Calculated properties

Compound & Symmetry & Theory & Result \\
\hline
CsLaCdTe3 & Cmcm & r2SCAN & cell volume V (Z = 4) 983.6 Å³; volume per atom 40.98 Å³ \\
Sc$_{2}$TaN$_{3}$O & Immm & PBEsol & cell volume V 174.6 Å³; number of atoms in the cell 14; volume per atom 12.47 Å³ \\
Ag20Au15Ga & Pmm2 & r2SCAN & cell volume V (Z = 1) 624.2 Å³; volume per atom 17.34 Å³ \\
K$_{7}$La$_{5}$H$_{2}$O$_{10}$ & C2/m & HSEsol & cell volume V (96 atoms) 1761 Å³; volume per atom 18.34 Å³ \\
TbMgCo4 & F-43m & r2SCAN & cell volume V (24 atoms) 345.4 Å³ \\
AlRu & R-3m & PBE+rVV10L & cell volume V (hexagonal axes, 6 atoms) 84.44 Å³ \\
InNb2O5 & Pnma & r2SCAN & cell volume V (32 atoms) 541.1 Å³ \\
SnSb$_{2}$S$_{2}$Te$_{2}$ & I$\bar{4}$m2 & AM05 & cell volume V 389.7 Å³; number of atoms in the cell 14 \\
RhPd$_{3}$Zn$_{4}$ & P4/mmm & LDA & cell volume V (8 atoms) 105.4 Å³; volume per atom 13.17 Å³ \\
ilmenite sodium niobate & - & MACE-MPA-0 (machine-learned potential) & cell volume V (hexagonal axes) 405.8 Å³; number of atoms in the cell 30 \\
ZnCuSn2O6 & R3 & r2SCAN & cell volume V (hexagonal axes) 337.3 Å³; number of formula units Z 3 \\
BaScO$_{6}$I & P312 & PBEsol & cell volume V (Z = 1) 140.6 Å³; volume per atom 15.62 Å³ \\
BiCrBPTe$_{6}$ & P$\bar{1}$ & r2SCAN+rVV10 & cell volume V 583.8 Å³; number of formula units Z 2 \\
AgIn2N & P4/mmm & SevenNet-0 (machine-learned potential) & cell volume V (4 atoms) 97.23 Å³ \\
Li$_{2}$SrPuO$_{6}$ & R$\bar{3}$ & r2SCAN & cell volume V (hexagonal axes) 410.4 Å³; number of formula units Z 3 \\
ordered Sc$_{0.5}$Ga$_{0.5}$N & R$\bar{3}$m & rev-vdW-DF2 & cell volume V (hexagonal axes, 12 atoms) 126.7 Å³ \\
Y$_{3}$Sn & Pm$\bar{3}$m & PBE & cell volume V (Z = 1) 113.0 Å³ \\
CrSiTe3 & R-3 & r2SCAN+D3(BJ) & cell volume V (hexagonal axes) 830.8 Å³; number of formula units Z 6 \\
Li$_{4}$Zn$_{3}$CdAs$_{4}$ & P$\bar{4}$3m & PET-OMAD-S (machine-learned potential) & cell volume V 212.9 Å³; number of formula units Z 1; volume per atom 17.74 Å³ \\
Sn2CuIn & P4/mmm & SCAN & cell volume V 89.77 Å³; number of atoms in the cell 4; volume per atom 22.44 Å³ \\
δ-molybdenum monocarbide & - & PBE & cell volume V 83.23 Å³; number of atoms in the cell 8; volume per atom 10.40 Å³ \\
MgSnO2 & P21/m & PBE & cell volume V (Z = 2) 135.9 Å³ \\
HfZr$_{2}$Co$_{4}$As$_{4}$ & Pm & r2SCAN & cell volume V 175.0 Å³; number of atoms in the cell 11 \\
HgPb$_{2}$Sn & Cm & PBEsol & cell volume V 219.9 Å³; number of atoms in the cell 8; volume per atom 27.49 Å³ \\